[r2SCAN+rVV10] non-crystalline Si0.15C0.35H0.5 (ρ = 1.948 g/cm³) (remark: a learned potential made the glass): Young's modulus = 104 GPa, mean bond length = 1.798 Å, formation energy = -0.0339 eV/atom, pressure = 5.9 GPa
[DFT (r2SCAN)] InZn3Ca in Cmme: Young's modulus = 66.4 GPa, Poisson ratio = 0.31, density = 5.72 g/cm³, hydrostatic bulk modulus = 59.1 GPa, bulk over shear modulus = 2.35
[r2SCAN+rVV10] amorphous B50N45Si5 at 3.477 g/cm³ (remark: a learned potential made the glass): Young's modulus = 665 GPa, mean bond length = 1.598 Å, formation energy = -0.697 eV/atom, pressure = 28 GPa
[r2SCAN+rVV10] non-crystalline Si0.49C0.12N0.15H0.24 (ρ = 2.322 g/cm³) (remark: a learned potential made the glass): Young's modulus = 125.031 GPa, mean bond length = 2.026 Å, formation energy = -0.148 eV/atom, pressure = -0.147 GPa